Calculated properties

KZn4(PO4)3 in Pccn; r2SCAN meta-GGA; E above hull 0.0 meV/atom; atomization energy per atom 4.76 eV atom⁻¹; volumetric mass density 3.58 g cm⁻³
γ0-lithium magnesium orthosilicate, electrons in the conduction band; r2SCAN + spin-orbit coupling; Seebeck coefficient α for a doping density of 1e+18/cm³ at 900 K -551 uV/K; Seebeck coefficient α for a doping density of 1e+19/cm³ at 900 K -354 uV/K; Seebeck coefficient α for a doping density of 1e+20/cm³ at 900 K -170 uV/K
MgNiPdAl in F-43m; r2SCAN meta-GGA; ħω_p (intraband, unscreened) 7.43 eV; first (lowest) plasmon energy 15.86 eV; −ε1/ε2 at 633 nm 0.57; αs (opaque sample) 33 %; visible light transmission (VLT) through a 10 nm film 41 %; average interband ε₂ between 800 and 2500 nm 5.3
interface between ScB2 and AlN(10-10); r2SCAN with HSE06 band edges (remark: this method failed its lab check); n-type SBH 1.73 eV; p-type SBH 3.88 eV